Computed values

compound & symmetry & case & theory & remark & formation energy [eV/atom] & measured \\
\hline
HfNbSi & I4/mmm, No. 139 & - & r2SCAN & - & -0.74 & - \\
tetragonal zircon bismuth vanadate & I4$_{1}$/amd, No. 141 & - & r2SCAN & - & -2.12 & - \\
W2IrPt & Pmm2 & 1 + 1 superlattice & r2SCAN & - & -0.28 & - \\
InTa$_{3}$ & P4/mmm, No. 123 & - & r²SCAN+rVV10 & - & -0.01 & - \\
CoCuO$_{6}$Y$_{2}$ & R$\bar{3}$, No. 148 & - & BEEF-vdW & doubtful: it includes the strain energy of another functional's geometry & -2.15 & - \\
AlGeAsO4 & P-1 & no spin & r²SCAN+rVV10 & - & -1.98 & - \\
AgAlHg$_{2}$S$_{4}$ & I$\bar{4}$2m, No. 121 & - & r2SCAN & - & -0.55 & - \\
Ni3SnO5 & P3 & - & r²SCAN+U+rVV10 & - & -1.43 & - \\
ordered Sn$_{0.4}$Si$_{0.4}$Ge$_{0.2}$ & R3m, No. 160 & - & HSE06 & - & 0.13 & - \\
Hf$_{23}$O$_{64}$PaSi$_{7}$Tl & P1, No. 1 & - & r2SCAN & - & -3.52 & - \\
titanium triselenide & Cmcm, No. 63 & - & mBEEF & doubtful: it includes the strain energy of another functional's geometry & -0.82 & - \\
filled skutterudite Fe₄CeP₁₂ & - & - & r²SCAN+D4 & - & -0.64 & - \\
GaN$_{4}$Sb$_{3}$ & P3m1, No. 156 & - & HSE06 & doubtful: it includes the strain energy of another functional's geometry & 0.54 & - \\
La3Pd4Zn4 & Immm & - & OFR2 & - & -0.70 & - \\
C$_{4}$H$_{10}$Cl$_{2}$GaN & P2$_{1}$/c, No. 14 & - & r²SCAN+rVV10 & - & -0.42 & - \\
As$_{7}$Ga$_{6}$In & R3, No. 146 & - & PBEsol & - & -0.29 & - \\
BaMgIn2Ga2 & P-3m1 & - & PBEsol & - & -0.33 & - \\
matlockite-type bismuth oxyiodide & - & - & PBEsol & - & -1.01 & - \\
Cd$_{2}$Mg$_{2}$S$_{3}$Te & Cm, No. 8 & - & r2SCAN & - & -1.07 & - \\
Cs$_{2}$HgO$_{12}$Pu$_{3}$ & C2/m, No. 12 & - & r2SCAN & - & -2.21 & - \\
beta-ferric oxide & - & - & HSE06 & - & -1.72 & Fe2O3 (α, R-3c): formation enthalpy = -1.708 eV/atom (298 K) \\
Au$_{2}$MgSn & Fm$\bar{3}$m, No. 225 & - & optB86b-vdW & doubtful: it includes the strain energy of another functional's geometry & -0.34 & - \\
Ga$_{2}$O$_{7}$Si$_{2}$ & C2/m, No. 12 & - & LDA & doubtful: it includes the strain energy of another functional's geometry & -2.62 & - \\
Br$_{32}$Ga$_{8}$Ge$_{3}$Pt & C2/m, No. 12 & - & rev-vdW-DF2 & - & -0.68 & - \\
Li$_{2}$V$_{2}$P$_{6}$O$_{18}$·14H$_{2}$O & P1, No. 1 & - & r²SCAN+U & - & -1.65 & - \\
ordered Hf$_{0.5}$Ti$_{0.5}$C & I4$_{1}$/amd, No. 141 & - & r2SCAN & - & -0.97 & - \\
ordered Mg$_{2.5}$Zn$_{0.5}$Ga & P6$_{3}$/mmc, No. 194 & - & r2SCAN & - & -0.10 & - \\
hexagonal C₂GeInNb₄ & No. 187 & - & r2SCAN & - & -0.56 & - \\
MoNiB2 & Pnma & - & r2SCAN & - & -0.39 & - \\
75R-SiC & R3m & - & PET-OMAD-S (machine-learned potential) & - & -0.27 & SiC (phase not stated): formation enthalpy = -67 kJ/mol (298 K) \\
CoCuO$_{8}$P$_{2}$ & P2$_{1}$/m, No. 11 & - & r²SCAN+U & - & -1.78 & - \\
Cu2HgSiSeTe3 & Cm & - & SevenNet-l3i5 (machine-learned potential) & - & -0.16 & - \\